V₂MgBr₆ (#12)
functional: r2SCAN+U+rVV10
calculated monolayer bandgap Eg: 3.23 eV
calculated Eg,dir (monolayer): 3.24 eV

Ni₅GeTe₂ (#139)
functional: r2SCAN+rVV10
calculated monolayer bandgap Eg: 0.00 eV